First-principles data

Task: estimate the r²SCAN+D3(BJ) result for orthorhombic CS2 in Pbcn, orthorhombic.
Answer: hole mass (harmonic mean over directions) 1.198 m_e